First-principles data

Calculations on TaVCN (R-3m) with SevenNet-0 (machine-learned potential) yield a cell volume V (hexagonal axes) of 240.9 Å³ and a number of atoms in the cell of 24.
Calculations on MgIn2 (C2/c) with N12 yield a cell volume V of 283.0 Å³ and a number of atoms in the cell of 12.